Simulation summary

r2SCAN+U and HSE06 run on Sr4CoMn2O9 (space group P1, no. 1) (remark: signs depend on the cell's orientation) finished: piezoelectric modulus e31 = 0.02 C/m2, piezoelectric modulus e32 = 0.05 C/m2, piezoelectric modulus e33 = -0.03 C/m2, piezoelectric modulus e34 = -0.12 C/m2, piezoelectric modulus e35 = -0.02 C/m2, piezoelectric modulus e36 = 0.00 C/m2
HSE06 run on actinium phosphide (space group Fm-3m, no. 225) finished: magnetic moment = 0.00 μ_B/atom
DD-RSH-CAM run on KLi2AgP2O7 (space group C222_1, no. 20) finished: calculated fundamental gap at the DD-RSH-CAM level = 7.90 eV
r2SCAN shifted to the HSE06 gap run on Sr2P6O17 (space group P2_1, no. 4) finished: direct absorption edge (α = 1 μm⁻¹) = 8.17 eV, calculated energy difference ΔE (absorption onset minus band gap) = 0.68 eV, direct absorption edge (α = 10 μm⁻¹) = 9.23 eV, absorption coefficient at 589 nm from direct transitions = 0.00 per μm, photovoltaic efficiency limit of a 0.5 μm film from direct optical transitions = 0.0 %
r2SCAN run on TaNb12Bi3 (space group Pmmm, no. 47) finished: average Bader volume of Ta = 19.6 Å3, average Bader volume of Nb = 17.6 Å3, average Bader volume of Bi = 24.4 Å3
r2SCAN run on Ga7BN8 (space group Cm) finished: highest infrared-active longitudinal optical mode frequency = 836 1/cm
r2SCAN run on CeHg2 (space group P6/mmm, no. 191) finished: calculated E_g (with SOC) = 0.00 eV
r2SCAN+rVV10 run on cubic AuZn(100) on top of β-SiB3(100) finished: minimum interfacial distance = 2.07 Å, interface dipole = -1.52 eV
r2SCAN+rVV10 run on ordered MgI0.5Br1.5 (space group P-3m1, no. 164) finished: energy offset between the first and second valence bands = 0.00 eV
r2SCAN run on diamond cubic elemental silicon, defect pair of substitutional zinc and substitutional indium (ZnSi–InSi) finished: E_bind (In_Si^- + Zn_Si^0 -> (In_Si-Zn_Si)^-, energy released on pairing) = 1.07 eV
HSE06 run on NbZrMo4 (space group F-43m, no. 216) finished: bulk modulus B_0 = 227 GPa
r2SCAN+rVV10 run on RbPuGeS4 (space group P-1) finished: magnetisation μ_0M = 0.31 T